Simulation summary

Within r2SCAN meta-GGA, tetragonal Ga2InNi5 in I4/mmm is found to have a real permittivity ε′ at 633 nm of -7.1 and an imaginary dielectric function ε2(633 nm) of 13.
Zr2Ir5AlB2 in P4/mbm was studied in r2SCAN meta-GGA, where its real permittivity ε′ at 633 nm equals 14 and its imaginary dielectric function ε2(633 nm) equals 16.